With r2SCAN+rVV10 shifted to the HSE06 gap, we obtain for RbCdAuS$_2$ [P2/c, no. 13] a direct absorption edge (α = 1 μm⁻¹) of 3.65 eV, a calculated optical absorption onset relative to E$_g$ of 0.68 eV, a direct absorption edge (α = 10 μm⁻¹) of 3.98 eV, an α at 589 nm (direct transitions only) of 0.00 per μm and an ideal solar conversion efficiency of a 0.5 micron thick PV cell without phonon-assisted absorption of 0.7 %.

With r2SCAN+U+rVV10 shifted to the HSE06 gap, we obtain for CsTi(C$_2$O$_4$)$_2$·5H$_2$O [P2$_1$/m, no. 11] a direct absorption edge (α = 1 μm⁻¹) of 3.05 eV, a calculated optical absorption onset relative to E$_g$ of 0.01 eV, an α at 589 nm (direct transitions only) of 0.00 per μm and an ideal solar conversion efficiency of a 0.5 micron thick PV cell without phonon-assisted absorption of 3.6 %.

Calculations on C10H12O3 [P-1] with r2SCAN+rVV10 shifted to the HSE06 gap yield a direct absorption edge (α = 1 μm⁻¹) of 4.73 eV, a calculated optical absorption onset relative to E$_g$ of 0.12 eV, a direct absorption edge (α = 10 μm⁻¹) of 5.13 eV, an α at 589 nm (direct transitions only) of 0.00 per μm and an ideal solar conversion efficiency of a 0.5 micron thick PV cell without phonon-assisted absorption of 0.0 %.

With r2SCAN shifted to the HSE06 gap, we obtain for NaTlNpF$_6$ [P$\bar{3}$1c, no. 163] a direct absorption edge (α = 1 μm⁻¹) of 6.26 eV, a calculated optical absorption onset relative to E$_g$ of 2.10 eV, a direct absorption edge (α = 10 μm⁻¹) of 8.09 eV, an α at 589 nm (direct transitions only) of 0.00 per μm and an ideal solar conversion efficiency of a 0.5 micron thick PV cell without phonon-assisted absorption of 0.0 %.

With r2SCAN shifted to the HSE06 gap, we obtain for SrFeOSe [Cmc2$_1$, no. 36] a direct absorption edge (α = 1 μm⁻¹) of 2.91 eV, a calculated optical absorption onset relative to E$_g$ of 0.17 eV, a direct absorption edge (α = 10 μm⁻¹) of 2.97 eV, an α at 589 nm (direct transitions only) of 0.00 per μm and an ideal solar conversion efficiency of a 0.5 micron thick PV cell without phonon-assisted absorption of 5.5 %.

Calculations on ordered K$_{1.5}$Na$_{0.5}$Se [Ibam, no. 72] with r2SCAN+rVV10 shifted to the HSE06 gap yield a direct absorption edge (α = 1 μm⁻¹) of 3.01 eV, a calculated optical absorption onset relative to E$_g$ of 0.05 eV, a direct absorption edge (α = 10 μm⁻¹) of 3.80 eV, an α at 589 nm (direct transitions only) of 0.00 per μm and an ideal solar conversion efficiency of a 0.5 micron thick PV cell without phonon-assisted absorption of 4.4 %.

With r2SCAN+rVV10 shifted to the HSE06 gap, we obtain for C$_6$H$_6$NO$_6$P [P2$_1$, no. 4] a direct absorption edge (α = 1 μm⁻¹) of 3.75 eV, a calculated optical absorption onset relative to E$_g$ of 0.00 eV, a direct absorption edge (α = 10 μm⁻¹) of 3.82 eV, an α at 589 nm (direct transitions only) of 0.00 per μm and an ideal solar conversion efficiency of a 0.5 micron thick PV cell without phonon-assisted absorption of 0.4 %.

With r2SCAN+rVV10 shifted to the HSE06 gap, we obtain for C$_4$H$_7$CdN$_3$O$_6$S [P$\bar{1}$, no. 2] a direct absorption edge (α = 1 μm⁻¹) of 4.36 eV, a calculated optical absorption onset relative to E$_g$ of 0.11 eV, a direct absorption edge (α = 10 μm⁻¹) of 5.26 eV, an α at 589 nm (direct transitions only) of 0.00 per μm and an ideal solar conversion efficiency of a 0.5 micron thick PV cell without phonon-assisted absorption of 0.0 %.